r2SCAN meta-GGA predicts that PtRh$_{3}$Y$_{2}$Si$_{4}$ (Ibam, orthorhombic) has a magnetization M of 0.00 μ_B/atom.
HSE06+D3 predicts that La$_{4}$O$_{4}$Se$_{3}$ (Amm2, orthorhombic) has a magnetization M of 0.00 μ_B/atom.